We ran r2SCAN + spin-orbit coupling on FrAgCu₂Se₂ (C2/m, No. 12) and found that its spin-splitting energy ΔE (VB) is 0.00 meV, its spin-splitting parameter α of the valence band is 0.00 eV Å, its conduction-band spin splitting is 0.00 meV and its conduction-band spin-splitting constant α is 0.00 eV Å.